{"formula": "Au4Hg2Tl", "sg": "R-3m, #166", "xc": "DFT (PBEsol)", "PBEsol temperature derivative of pressure at constant volume and 300 K [MPa/K]": 5.78}
{"formula": "marcasite-type RuP2", "sg": "Pnnm, #58", "xc": "DFT (PBEsol)", "PBEsol temperature derivative of pressure at constant volume and 300 K [MPa/K]": 2.90, "magnitude of the average linear CTE at 300 K from PBEsol [10⁻⁶/K]": 4.8}
{"formula": "LiRhGe", "sg": "P4/nmm", "xc": "DFT (PBEsol)", "PBEsol temperature derivative of pressure at constant volume and 300 K [MPa/K]": 2.39}
{"formula": "δ-YH2", "xc": "DFT (PBEsol)", "PBEsol temperature derivative of pressure at constant volume and 300 K [MPa/K]": 1.68, "magnitude of the average linear CTE at 300 K from PBEsol [10⁻⁶/K]": 7.0}